Simulation summary

* magnetoplumbite-type SrGa12O19: r²SCAN Pugh's ratio B/G 2.31, compressional wave velocity 7.11 km s⁻¹, transverse elastic wave velocity v_t 3.72 km s⁻¹, average speed of sound 4.16 km s⁻¹, Debye temperature 569 K, κ_min 1.7 W/(m K)
* intermetallic SrNiBi2 (No. 12): r2SCAN+rVV10 Sr 4d partial density of states at the Fermi level per eV per Sr atom 0.39, Ni 3d partial density of states at the Fermi level per eV per Ni atom 0.80, Bi 6s partial density of states at the Fermi level per eV per Bi atom 0.021, Bi 6p partial density of states at the Fermi level per eV per Bi atom 0.51
* RaZr(PO4)2 (No. 12): HSE06 theoretical band gap 6.16 eV
* K2ZrGe2O7 (No. 15), Ni_Zr defect: r2SCAN with HSE06 band edges unpaired-spin count for q = -4 2